Calculated properties

r2SCAN+rVV10 gives P63/mmc NiSb(10-10) on P63mc BeO(10-10) (remark: this method failed a lab check: work of separation) a work of separation of 0.35 J/m². r2SCAN+rVV10 gives R3c BaB2O4(11-20) on R-3m Sb2Te3(0001) a work of separation of 0.337 J/m², a shortest distance across of 2.60 Å and an interface dipole of -0.733 eV. r2SCAN+rVV10 predicts that 3C-Ag(100) grown on rhombohedral ScAlCO(10-11) (remark: this method failed a lab check: work of separation) has a work of separation of 1.50 J/m². r2SCAN+rVV10 predicts that tetragonal AgInS$_{2}$(110) grown on tetragonal CuGaSe$_{2}$(110) has a work of separation of 1.17 J/m², a shortest distance across of 2.26 Å and an interface dipole of 0.13 eV. r2SCAN+rVV10 predicts that cubic KCl(100) grown on tetragonal AuI(001), fit 2 has a work of separation of 0.177 J/m², a shortest distance across of 3.59 Å and an interface dipole of -0.177 eV. r2SCAN+rVV10 gives rhombohedral Bi$_{2}$Se$_{3}$(0001) grown on β-Li$_{3}$Sb(111) a work of separation of 0.51 J/m², a shortest distance across of 2.59 Å and an interface dipole of 1.42 eV. r2SCAN+rVV10 gives face-centered cubic Pd(111) grown on hexagonal WN(0001) a work of separation of 6.31 J/m², a shortest distance across of 2.67 Å and a contact potential of -0.0788 eV. r2SCAN+rVV10 gives cubic PrH$_{2}$(110) grown on cubic LaH$_{2}$(110), fit 4 a work of separation of 2.15 J/m², a shortest distance across of 2.41 Å and a contact potential of 0.187 eV. r2SCAN+rVV10 gives Ag(001) on Nb-ended Nb2AlC(0001) (211 MAX structure) a work of separation of 3.42 J/m², a work of adhesion (at most twice the metal's surface energy) of 2.59 J/m², a contact angle of 0 degrees and a spacing of 2.38 Å. r2SCAN+rVV10 gives cubic TiCoSb(110) grown on tetragonal BaSrTi$_{2}$O$_{6}$(100) [perovskite (110)] a work of separation of 1.98 J/m², a shortest distance across of 1.88 Å and an interface dipole of 0.75 eV. r2SCAN+rVV10 gives cubic HfO$_{2}$(111) grown on orthorhombic Ba$_{3}$P$_{4}$(100) a work of separation of 0.64 J/m², a shortest distance across of 2.54 Å and an interface dipole of -0.38 eV. r2SCAN+rVV10 predicts that face-centered cubic Al(100) grown on h-YInO$_{3}$(10-10) (remark: this method failed a lab check: work of separation) has a work of separation of 1.68 J/m². r2SCAN+rVV10 gives Tl(0001)/rhombohedral oxyfluoride-type YOF(0001) (remark: this method failed a lab check: a work of adhesion's change between two substrates) a work of separation of 0.33 J/m², a work of adhesion (at most twice the metal's surface energy) of 0.33 J/m² and a contact angle of 107 degrees. r2SCAN+rVV10 gives hexagonal Zr$_{5}$Si$_{3}$(10-10) grown on orthorhombic CoGe$_{2}$(201) a work of separation of 3.52 J/m², a shortest distance across of 2.44 Å and a contact potential of -1.18 eV. r2SCAN+rVV10 gives P4/nmm TmOI(001) on Pnma La2TiO5(100) a work of separation of 0.42 J/m², a shortest distance across of 3.34 Å and an interface dipole of 0.31 eV. r2SCAN+rVV10 gives P-3m1 BaMg2Sb2(0001) on Pnnm OsAs2(010) a work of separation of 0.78 J/m², a shortest distance across of 2.53 Å and an interface dipole of -1.13 eV. r2SCAN+rVV10 predicts that B1 LuN(100) grown on cubic ZnSe(110) has a work of separation of 0.61 J/m², a shortest distance across of 2.08 Å and an interface dipole of -1.75 eV. r2SCAN+rVV10 gives tetragonal WSi$_{2}$(001) grown on cubic LiCl(100) (remark: this method failed a lab check: work of separation) a work of separation of 0.31 J/m². r2SCAN+rVV10 gives C49 ZrSi$_{2}$(021) grown on orthorhombic HfSi$_{2}$(021) a work of separation of 3.40 J/m², a shortest distance across of 2.39 Å and a contact potential of -0.0294 eV. r2SCAN+rVV10 gives Pd(111) on In2O3(0001) (corundum structure) (remark: this method failed a lab check: a work of adhesion's change between two substrates) a work of separation of 1.40 J/m², a work of adhesion (at most twice the metal's surface energy) of 1.40 J/m² and a contact angle of 105 degrees. r2SCAN+rVV10 gives bilayer BiS2 a work of separation of 0.373 J/m², a shear stiffness of 19.8 GPa/nm and a gap between the layers' outermost nuclei of 1.80 Å. r2SCAN+rVV10 gives P63/mmc Zr2N2S(0001) on P63/mmc MoTe2(0001) a work of separation of 0.542 J/m², a shortest distance across of 3.30 Å and an interface dipole of 0.621 eV. r2SCAN+rVV10 gives hexagonal V$_{2}$AlC(0001) grown on cubic BaO(100) (remark: this method failed a lab check: work of separation) a work of separation of 1.09 J/m². r2SCAN+rVV10 predicts that tetragonal CdAs$_{2}$(100) grown on cubic InP(111)B has a work of separation of 1.05 J/m², a shortest distance across of 2.35 Å and an interface dipole of -0.423 eV. r2SCAN+rVV10 gives hexagonal WS$_{2}$(0001) grown on monoclinic As$_{2}$Te$_{3}$(201) a work of separation of 0.236 J/m², a shortest distance across of 3.40 Å and an interface dipole of 0.0879 eV. r2SCAN+rVV10 gives Au(001) on Pt-ended PtCoO2(0001) (delafossite structure) a work of separation of 3.95 J/m², a work of adhesion (at most twice the metal's surface energy) of 2.79 J/m², a contact angle of 0 degrees and a spacing of 2.34 Å. r2SCAN+rVV10 gives P-3m1 CaMg2Bi2(0001) on Amm2 BaTiO3(100) a work of separation of 1.39 J/m² and a shortest distance across of 2.04 Å. r2SCAN+rVV10 gives Cmcm MgTi2O5(001) on P-3m1 HfS2(0001) a work of separation of 0.30 J/m², a shortest distance across of 2.91 Å and an interface dipole of -0.09 eV. r2SCAN+rVV10 gives hexagonal BaAg$_{5}$(0001) grown on tetragonal InGaAs$_{2}$(100) [zincblende (110)] (remark: this method failed a lab check: work of separation) a work of separation of 1.22 J/m². r2SCAN+rVV10 predicts that Fe(110)/Ta-ended TaN(0001) (tungsten carbide type) has a work of separation of 5.42 J/m², a work of adhesion (at most twice the metal's surface energy) of 5.42 J/m², a contact angle of 25 degrees and a spacing of 2.27 Å. r2SCAN+rVV10 predicts that CsCl-type TbMg(110) grown on tetragonal InGaSb$_{2}$(100) [zincblende (110)] (remark: this method failed a lab check: work of separation) has a work of separation of 1.71 J/m². r2SCAN+rVV10 predicts that Re(0001)/zircon-type YVO$_{4}$(100) (remark: this method failed a lab check: a work of adhesion's change between two substrates) has a work of separation of 1.00 J/m², a work of adhesion (at most twice the metal's surface energy) of 1.00 J/m² and a contact angle of 133 degrees.